DFT results

orthorhombic TaNbAl6 (Amm2, orthorhombic) was studied in GGA-PBEsol, where its calculated bandgap equals 0.00 eV.

C20H8N2S4 (P21) was studied in HSE, where its calculated bandgap equals 2.44 eV.

orthorhombic Ti2NbP (Cmcm, orthorhombic) was studied in r²SCAN, where its calculated bandgap equals 0.00 eV.

orthorhombic AcBr2I (Cmcm, orthorhombic) was studied in PBE0-1/3, where its calculated bandgap equals 5.05 eV.